Ba2Au6GaBi in C2/m by r2SCAN => DOS at EF 0.42 per eV per atom
ScRuRhIn in F-43m by r2SCAN => DOS at EF 0.63 per eV per atom